According to r2SCAN+rVV10, GeSbTe3 in R-3, no. 148 has a depth of the monolayer conduction band minimum below the vacuum level of 4.10 eV, a single-layer thickness (outermost atoms, center to center) of 3.96 Å, a single-layer strain on separation from the parent crystal of -0.4 %, an interlayer distance in the bulk crystal of 7.15 Å and a shortest distance between atoms in adjacent layers of 4.01 Å.